Computed values

cubic CaS (100) on cubic MgSe (100) was studied in r2SCAN+rVV10, where its work of separation W_sep equals 1.08 J m-2, its minimum distance across the interface d_min equals 2.71 Å and its interfacial dipole energy equals -1.12 eV.

tetragonal Sr2Rh4IrSn3 (P-4m2, No. 115) was studied in r2SCAN, where its bulk modulus B equals 110 GPa.

Ag5Co3F12 (P-62m) was studied in r2SCAN+U, where its silver 4d density of states at the Fermi energy per eV per silver atom equals 0.50, its cobalt 3d density of states at the Fermi energy per eV per cobalt atom equals 2.42 and its fluorine 2p density of states at the Fermi energy per eV per fluorine atom equals 0.17.

P-type carriers in hexagonal Ca2CuZn2P3 (P6_3/mmc, No. 194) was studied in r2SCAN with spin–orbit coupling (remark: The undoped crystal's own electrons and holes change the coefficient by 10 μV/K or more up to 10¹⁹ per cm³ at 600 K and up to 10¹⁹ at 900 K, and the second set's often at heavier doping and lower temperature too. Those values hang on the gap, and on giving electrons and holes the same relaxation time. r2SCAN usually makes a gap too narrow. HSE06 gives these bands a gap of 0.88 eV), where its thermopower S with 1e+18 carriers/cm³ at 300 K equals 449 μV/K, its thermopower S with 1e+19 carriers/cm³ at 300 K equals 260 μV/K and its thermopower S with 1e+20 carriers/cm³ at 300 K equals 104 μV/K.

Within r2SCAN+rVV10, monoclinic PdGa2Br8 (C2/m, No. 12) is found to have a Pugh's ratio B/G of 1.95, a compressional wave velocity of 2.07 km s⁻¹, a shear-wave speed cs of 1.14 km s⁻¹, an average sound velocity of 1.27 km s⁻¹, a Debye temperature of 121 K and a κL,min of 0.25 W/mK.

monoclinic AgGeF5 (C2/c, No. 15) was studied in r2SCAN, where its root-mean-square displacement of silver atoms along a at 298 K equals 0.144 Å, its rms displacement of Ag along the b axis at 298 K equals 0.144 Å, its root-mean-square displacement of silver along the c axis at 298 K equals 0.125 Å, its root-mean-square displacement of germanium atoms along a at 298 K equals 0.111 Å, its rms displacement of Ge along the b axis at 298 K equals 0.120 Å and its root-mean-square displacement of germanium along the c axis at 298 K equals 0.116 Å.

Within r2SCAN, Ca2Au3In4Si2 (Cmmm) is found to have an Au 5d orbital occupancy per atom of 9.6, a centroid of the occupied Au 5d PDOS (EF = 0) of -5.32 eV, an In 5s orbital occupancy per atom of 1.2, a centroid of the occupied In 5s PDOS (EF = 0) of -5.75 eV, an In 5p orbital occupancy per atom of 2.2 and a centroid of the occupied In 5p PDOS (EF = 0) of -3.47 eV.

triclinic C18H24CuN2O16S2 (P-1, No. 2) was studied in r2SCAN+rVV10, where its EFG tensor eigenvalue Vzz for N equals -10.1 ×10²¹ V/m², its (Vxx − Vyy)/Vzz at the N site equals 0.28, its magnitude of the N quadrupole coupling constant equals 4.99 MHz, its highest N NQR frequency equals 4.10 MHz, its EFG tensor eigenvalue Vzz for Cu equals -18.2 ×10²¹ V/m² and its (Vxx − Vyy)/Vzz at the Cu site equals 0.00.

orthorhombic HfTaC2 (Pmmn, No. 59) was studied in r2SCAN, where its ΔEf equals -1.0 eV per atom.

SiN glass (atomic ratio Si:N = 45:55, mass density 2.714 g cm⁻³) was studied in r2SCAN+rVV10 (remark: a learned potential made the glass), where its high-frequency relative permittivity (ε∞) equals 4.47 and its relative permittivity εr (static) equals 8.66.

orthorhombic WGe2 (Pnma, No. 62) was studied in r2SCAN, where its resistivity at 300 K with current parallel to a equals 45 μΩ·cm, its b-axis resistivity at 300 K equals 30 μΩ·cm and its ρc(300 K) equals 35 μΩ·cm.

rhombohedral Ca2LaAg2Al7 (R-3m, No. 166) was studied in r2SCAN, where its C11 equals 134 GPa, its C12 equals 39.7 GPa, its C13 equals 43.1 GPa, its C33 equals 144 GPa, its C44 equals 51.8 GPa and its C14 equals -2.8 GPa.

N2O3 (P212121) was studied in r2SCAN+rVV10, where its N 2p orbital occupancy per atom equals 2.4, its N 2p-band center vs. VBM (occupied states) equals -7.25 eV, its O 2p orbital occupancy per atom equals 4.1 and its O 2p-band center vs. VBM (occupied states) equals -5.25 eV.

Within r2SCAN with HSE06 band edges, a bismuth interstitial in orthorhombic BiTaO4 (remark: further charges may be stable) is found to have a ZPL (h⁺ capture at q = +1) of 2.86 eV, a reorganisation energy λ for hole capture by a centre of charge +1 of 0.74 eV, a peak emission energy Eem for hole capture at charge +1 (if radiative) of 2.12 eV and an emission bandwidth at 300 K for hole capture by a center of charge +1 of 0.52 eV.

Within r2SCAN+rVV10, EuMg2Sb2 (P-3m1) is found to have a Eu spin moment of 6.92 μB.

orthorhombic CdGeN2 (Pna2_1, No. 33) was studied in r2SCAN+rVV10, where its bulk modulus B equals 167 GPa.